formula, symmetry, functional, result
Zr2Rh5In, Pbam, r2SCAN, "In 5p electron count per atom (filled states) 2.3; indium 5p band centre (filled states only, Fermi level at zero) -3.10 eV"
CsAg2I2Br, P21/m, r2SCAN+rVV10, Cs 5p electron count per atom (filled states) 6.0; normalized first moment of the occupied Cs 5p projected density of states about the VBM -7.58 eV; Ag 4d electron count per atom (filled states) 9.9; normalized first moment of the occupied Ag 4d projected density of states about the VBM -2.99 eV; I 5p electron count per atom (filled states) 5.5; normalized first moment of the occupied I 5p projected density of states about the VBM -1.86 eV
La2Pd6Cu, C2/m, r2SCAN, "Cu 3d electron count per atom (filled states) 9.7; copper 3d band centre (filled states only, Fermi level at zero) -2.42 eV"
KZr2Te6, Amm2, r2SCAN+rVV10, "K 3p electron count per atom (filled states) 6.0; potassium 3p band centre (filled states only, Fermi level at zero) -14.98 eV; Zr 4d electron count per atom (filled states) 2.9; zirconium 4d band centre (filled states only, Fermi level at zero) -2.80 eV; Te 5s electron count per atom (filled states) 1.8; tellurium 5s band centre (filled states only, Fermi level at zero) -11.43 eV"
CuTiF6 (copper(II) hexafluorotitanate), I4/mmm, r2SCAN+U, Cu 3d electron count per atom (filled states) 9.0; normalized first moment of the occupied Cu 3d projected density of states about the VBM -2.75 eV; Ti 3d electron count per atom (filled states) 1.7; normalized first moment of the occupied Ti 3d projected density of states about the VBM -3.85 eV; F 2p electron count per atom (filled states) 5.6; normalized first moment of the occupied F 2p projected density of states about the VBM -2.78 eV
YbAl3AmO7, Cmm2, r2SCAN, "Am 6d electron count per atom (filled states) 1.0; americium 6d band centre (filled states only, Fermi level at zero) -5.56 eV; Am 5f electron count per atom (filled states) 6.5; americium 5f band centre (filled states only, Fermi level at zero) -0.66 eV; O 2p electron count per atom (filled states) 5.1; oxygen 2p band centre (filled states only, Fermi level at zero) -5.40 eV"
tetragonal BaNi2P4, -, r2SCAN, "Ba 5p electron count per atom (filled states) 6.0; barium 5p band centre (filled states only, Fermi level at zero) -13.36 eV; Ni 3d electron count per atom (filled states) 8.9; nickel 3d band centre (filled states only, Fermi level at zero) -2.38 eV; P 3p electron count per atom (filled states) 3.8; phosphorus 3p band centre (filled states only, Fermi level at zero) -4.55 eV"
Ba5Zn6, Cmmm, r2SCAN, "Ba 5p electron count per atom (filled states) 6.0; barium 5p band centre (filled states only, Fermi level at zero) -14.30 eV; Zn 3d electron count per atom (filled states) 10; zinc 3d band centre (filled states only, Fermi level at zero) -7.24 eV"
BaMn3Ge2, P63/mmc, r2SCAN, "Ge 4p electron count per atom (filled states) 3.8; germanium 4p band centre (filled states only, Fermi level at zero) -2.51 eV"
Y3Pd3Cu2, Cmcm, r2SCAN, "Y 4d electron count per atom (filled states) 2.0; yttrium 4d band centre (filled states only, Fermi level at zero) -2.33 eV; Pd 4d electron count per atom (filled states) 9.4; palladium 4d band centre (filled states only, Fermi level at zero) -3.23 eV; Cu 3d electron count per atom (filled states) 9.7; copper 3d band centre (filled states only, Fermi level at zero) -3.11 eV"
Sr2La2MgTi3O12, P1, r2SCAN, La 5d electron count per atom (filled states) 1.1; normalized first moment of the occupied La 5d projected density of states about the VBM -2.59 eV; La 4f electron count per atom (filled states) 0.2; normalized first moment of the occupied La 4f projected density of states about the VBM -1.60 eV; Ti 3d electron count per atom (filled states) 2.0; normalized first moment of the occupied Ti 3d projected density of states about the VBM -3.14 eV
CaCuV2O7, P2/c, r2SCAN+U, Cu 3d electron count per atom (filled states) 9.1; normalized first moment of the occupied Cu 3d projected density of states about the VBM -3.10 eV; V 3d electron count per atom (filled states) 2.9; normalized first moment of the occupied V 3d projected density of states about the VBM -3.17 eV; O 2p electron count per atom (filled states) 4.9; normalized first moment of the occupied O 2p projected density of states about the VBM -2.21 eV
Cs3Rb3MnCl8, R-3m, r2SCAN+U+rVV10, Cl 3p electron count per atom (filled states) 5.8; normalized first moment of the occupied Cl 3p projected density of states about the VBM -1.48 eV
CsRbPdS2, Imm2, r2SCAN+rVV10, Cs 5p electron count per atom (filled states) 5.9; normalized first moment of the occupied Cs 5p projected density of states about the VBM -8.66 eV; Rb 4p electron count per atom (filled states) 6.0; normalized first moment of the occupied Rb 4p projected density of states about the VBM -11.49 eV; Pd 4d electron count per atom (filled states) 9.0; normalized first moment of the occupied Pd 4d projected density of states about the VBM -2.49 eV
V12CrAl3, Pmmm, r2SCAN, "V 3d electron count per atom (filled states) 4.0; vanadium 3d band centre (filled states only, Fermi level at zero) -1.42 eV; Cr 3d electron count per atom (filled states) 5.1; chromium 3d band centre (filled states only, Fermi level at zero) -1.79 eV; Al 3p electron count per atom (filled states) 2.6; aluminum 3p band centre (filled states only, Fermi level at zero) -2.62 eV"
Co(SO4)2, P1, r2SCAN+U, Co 3d electron count per atom (filled states) 6.8; normalized first moment of the occupied Co 3d projected density of states about the VBM -4.90 eV; S 3p electron count per atom (filled states) 1.2; normalized first moment of the occupied S 3p projected density of states about the VBM -6.21 eV; O 2p electron count per atom (filled states) 4.8; normalized first moment of the occupied O 2p projected density of states about the VBM -3.17 eV
SrBi2PtO6, R3, r2SCAN, Bi 6s electron count per atom (filled states) 1.8; normalized first moment of the occupied Bi 6s projected density of states about the VBM -9.34 eV; Bi 6p electron count per atom (filled states) 1.4; normalized first moment of the occupied Bi 6p projected density of states about the VBM -4.00 eV; Pt 5d electron count per atom (filled states) 7.6; normalized first moment of the occupied Pt 5d projected density of states about the VBM -3.76 eV
CaAuZn3, Cmcm, r2SCAN, "Au 5d electron count per atom (filled states) 9.8; gold 5d band centre (filled states only, Fermi level at zero) -4.99 eV; Zn 3d electron count per atom (filled states) 10; zinc 3d band centre (filled states only, Fermi level at zero) -7.54 eV"
Ce2Rh3Si5, Ibam, r2SCAN, "Si 3p electron count per atom (filled states) 2.6; silicon 3p band centre (filled states only, Fermi level at zero) -3.69 eV"
Ba5GaSi2, I4/mcm, r2SCAN, "Si 3p electron count per atom (filled states) 4.0; silicon 3p band centre (filled states only, Fermi level at zero) -1.48 eV"
V2B, Fddd, r2SCAN, "V 3d electron count per atom (filled states) 3.9; vanadium 3d band centre (filled states only, Fermi level at zero) -1.96 eV; B 2p electron count per atom (filled states) 2.7; boron 2p band centre (filled states only, Fermi level at zero) -3.48 eV"
Sr5(BO3)3F, Pnma, r2SCAN, B 2p electron count per atom (filled states) 1.0; normalized first moment of the occupied B 2p projected density of states about the VBM -3.86 eV; O 2p electron count per atom (filled states) 5.1; normalized first moment of the occupied O 2p projected density of states about the VBM -2.21 eV; F 2p electron count per atom (filled states) 5.8; normalized first moment of the occupied F 2p projected density of states about the VBM -3.13 eV
KTa2Te4, C2/m, r2SCAN+rVV10, "K 3p electron count per atom (filled states) 6.0; potassium 3p band centre (filled states only, Fermi level at zero) -14.73 eV; Ta 5d electron count per atom (filled states) 4.1; tantalum 5d band centre (filled states only, Fermi level at zero) -2.09 eV; Te 5s electron count per atom (filled states) 1.8; tellurium 5s band centre (filled states only, Fermi level at zero) -11.17 eV"
TbNi2Sb2, P4/nmm, r2SCAN, "Sb 5p electron count per atom (filled states) 3.6; antimony 5p band centre (filled states only, Fermi level at zero) -4.17 eV"